With HSE06, we obtain for BeSe2 in Pnnm a conventional cell volume (Z = 2) of 104.9 Å³. With r2SCAN+D3(BJ)+SOC, we obtain for CIN in #160 a volume of the conventional unit cell (hexagonal axes, Z = 3) of 231.0 Å³. With rVV10, we obtain for BiSbS2F2 in #31 a unit cell volume (12 atoms) of 233.0 Å³ and a volume per atom of 19.42 Å³. With r2SCAN, we obtain for cubic InAs in #216 a cell volume V (8 atoms) of 228.0 Å³. With r2SCAN, we obtain for CsBaFe2O3N in #2 a volume of the unit cell of 277.0 Å³ and a number of formula units Z of 2. With PBE+D3(BJ), we obtain for 2H-SnS2 a unit cell volume (3 atoms) of 67.35 Å³. With PBE, we obtain for hexagonal Na3Sb in P63/mmc a unit cell volume of 238.6 Å³ and a number of atoms in the cell of 8. Calculations on B2NP in I-42d with GFN1-xTB (tight binding) yield a cell volume of 138.9 Å³ and a number of formula units Z of 4.